Simulation summary

1. Sc4RuPt3 (I4/mmm): DFT (r2SCAN) colour CIELAB (L*) 74, colour CIELAB (a*) 4, colour CIELAB (b*) 13, colour CIELAB (C*) 13
2. Sc3Cu2Au (P4/mmm): DFT (r2SCAN) colour CIELAB (L*) 67, colour CIELAB (a*) 11, colour CIELAB (b*) 12, colour CIELAB (C*) 16
3. Sr2Ag4In3 (Cmce): DFT (r2SCAN) colour CIELAB (L*) 87, colour CIELAB (a*) 0.00, colour CIELAB (b*) 5, colour CIELAB (C*) 5
4. Ba5Al5Si (P-6m2): DFT (r2SCAN) colour CIELAB (L*) 76, colour CIELAB (a*) 4, colour CIELAB (b*) 1, colour CIELAB (C*) 4
5. TaNiPd (Cmcm): DFT (r2SCAN) colour CIELAB (L*) 78, colour CIELAB (a*) -1, colour CIELAB (b*) 1, colour CIELAB (C*) 1
6. Ni2Ru2Ir5 (P-1): DFT (r2SCAN) colour CIELAB (L*) 90, colour CIELAB (a*) 1, colour CIELAB (b*) 2, colour CIELAB (C*) 2
7. CaAg2Zn4 (I4/mmm): DFT (r2SCAN) colour CIELAB (L*) 77, colour CIELAB (a*) 3, colour CIELAB (b*) -6, colour CIELAB (C*) 7
8. Sc2Ni4Al3 (Cmce): DFT (r2SCAN) colour CIELAB (L*) 79, colour CIELAB (a*) 1, colour CIELAB (b*) 6, colour CIELAB (C*) 6
9. NiPdPtZn (I-4m2): DFT (r2SCAN) colour CIELAB (L*) 83, colour CIELAB (a*) -2, colour CIELAB (b*) 0.00, colour CIELAB (C*) 2
10. Cu3Au3Al2 (Pmmm): DFT (r2SCAN) colour CIELAB (L*) 80, colour CIELAB (a*) 4, colour CIELAB (b*) 2, colour CIELAB (C*) 5
11. RhIr (I41/amd): DFT (r2SCAN) colour CIELAB (L*) 91, colour CIELAB (a*) -1, colour CIELAB (b*) 1, colour CIELAB (C*) 2
12. ScZrPdZn (P4mm): DFT (r2SCAN) colour CIELAB (L*) 77, colour CIELAB (a*) 2, colour CIELAB (b*) 9, colour CIELAB (C*) 9
13. DyRu2Si2 (I4/mmm): DFT (r2SCAN) colour CIELAB (L*) 74, colour CIELAB (a*) -3, colour CIELAB (b*) 8, colour CIELAB (C*) 8
14. fluorite AmO2: DFT (r2SCAN) colour CIELAB (L*) 32, colour CIELAB (a*) 13, colour CIELAB (b*) -12, colour CIELAB (C*) 18
15. CsCl-type GdAg (Pm-3m): DFT (r2SCAN) colour CIELAB (L*) 70, colour CIELAB (a*) 9, colour CIELAB (b*) 5, colour CIELAB (C*) 10
16. Ta5Ga2Ge (I4/mcm): DFT (r2SCAN) colour CIELAB (L*) 77, colour CIELAB (a*) 0.00, colour CIELAB (b*) 1, colour CIELAB (C*) 1
17. Ba3Mg9Zn2 (Immm): DFT (r2SCAN) colour CIELAB (L*) 84, colour CIELAB (a*) 2, colour CIELAB (b*) 0.00, colour CIELAB (C*) 3
18. MoNi9Si2 (P4/mmm): DFT (r2SCAN) colour CIELAB (L*) 84, colour CIELAB (a*) -1, colour CIELAB (b*) 4, colour CIELAB (C*) 4
19. TiNiCuZn (F-43m): DFT (r2SCAN) colour CIELAB (L*) 78, colour CIELAB (a*) -3, colour CIELAB (b*) 5, colour CIELAB (C*) 6
20. SrPdPtGe2 (P4/nmm): DFT (r2SCAN) colour CIELAB (L*) 84, colour CIELAB (a*) 0.00, colour CIELAB (b*) 16, colour CIELAB (C*) 16
21. Sc5Ir4Pt (P4/mmm): DFT (r2SCAN) colour CIELAB (L*) 78, colour CIELAB (a*) 3, colour CIELAB (b*) 25, colour CIELAB (C*) 25
22. CaZn4Ge2 (P2/m): DFT (r2SCAN) colour CIELAB (L*) 81, colour CIELAB (a*) -1, colour CIELAB (b*) -4, colour CIELAB (C*) 4
23. B2 TbZn: DFT (r2SCAN) colour CIELAB (L*) 77, colour CIELAB (a*) 1, colour CIELAB (b*) 1, colour CIELAB (C*) 2
24. Cr3Si-type Nb3Sb: DFT (r2SCAN) colour CIELAB (L*) 80, colour CIELAB (a*) -3, colour CIELAB (b*) 1, colour CIELAB (C*) 3
25. BaCu2As2 (P4/mmm): DFT (r2SCAN) colour CIELAB (L*) 62, colour CIELAB (a*) -2, colour CIELAB (b*) -4, colour CIELAB (C*) 5
26. La3Ni4Ge4 (Immm): DFT (r2SCAN) colour CIELAB (L*) 71, colour CIELAB (a*) 1, colour CIELAB (b*) 2, colour CIELAB (C*) 3
27. CaNiZn (C2/m): DFT (r2SCAN) colour CIELAB (L*) 78, colour CIELAB (a*) 1, colour CIELAB (b*) 1, colour CIELAB (C*) 2
28. SrTaGe3 (P63/mmc): DFT (r2SCAN) colour CIELAB (L*) 77, colour CIELAB (a*) 2, colour CIELAB (b*) 3, colour CIELAB (C*) 4
29. Sc7Sn3C2 (Cmmm): DFT (r2SCAN) colour CIELAB (L*) 74, colour CIELAB (a*) -1, colour CIELAB (b*) 1, colour CIELAB (C*) 1
30. LaAu9Sn2 (R-3m): DFT (r2SCAN) colour CIELAB (L*) 81, colour CIELAB (a*) 0.00, colour CIELAB (b*) 2, colour CIELAB (C*) 2
31. HfCrCo4 (F-43m): DFT (r2SCAN) colour CIELAB (L*) 82, colour CIELAB (a*) -1, colour CIELAB (b*) 3, colour CIELAB (C*) 3
32. Pd8Zn2In (C2/m): DFT (r2SCAN) colour CIELAB (L*) 82, colour CIELAB (a*) 1, colour CIELAB (b*) 5, colour CIELAB (C*) 5